Computed values

Mg2Si2As3P (space group C2), substitutional Ni impurity at the Mg site by r²SCAN with HSE06 band edges -> unpaired electron number in the q = 0 state 2, unpaired electron number in the q = -1 state 1
NiFe2O4 (space group I212121) by r²SCAN+U -> D_calc 5.30 g cm⁻³, energy above the lowest-energy combination of other phases 20 meV per atom [observed: NiFe2O4 (trevorite, Fd-3m): density = 5.37 g/cm³ (X-ray)]
magnesium chromite (MgCr2O4) (space group Cmcm), (131)-oriented surface, top layer a half-occupied layer of O, then a half-occupied layer of MgO, a half-occupied layer of Cr2O, a half-occupied layer of MgO, a half-occupied layer of O and O, from the bulk band edges by r²SCAN+U -> valence band maximum below the vacuum level 4.73 eV
Rh2CuO4 (space group I41/amd) by r²SCAN -> heat of formation -0.85 eV per atom
Mg2VO7P (space group Cm), at T = 300 K by r²SCAN -> κL 2.9 W/m-K, isotopically pure κph 2.9 W/m-K, phonon thermal conductivity for a grain size of 100 nm 2.4 W/m-K, lattice heat diffusivity 1.1 mm²/s, heat capacity at constant volume (Cv) 2.49 MJ/(m³ K), mode-heat-capacity-weighted average anharmonic linewidth as a percentage of frequency 4.3
W2Ti2B4C3 (space group R-3m) by r²SCAN -> D_calc 8.82 g cm⁻³, cohesive energy of the solid 7.15 eV per atom, electronic density of states at the Fermi level N(EF) 0.04 per eV per atom
Pr3Si6N11 (space group P4bm) by r²SCAN -> Pr-projected mean phonon frequency 140 cm⁻¹, Si-projected mean phonon frequency 536 cm⁻¹, N-projected mean phonon frequency 603 cm⁻¹
HfTa2Te6 (space group C2/m) by r²SCAN+D3(BJ) -> unit-cell edge length a 15.06 Å, unit-cell edge length b 3.763 Å, c-axis lattice parameter 9.517 Å, D_calc 8.589 g cm⁻³, mean NN distance 2.794 Å, conventional-cell β 110.6 deg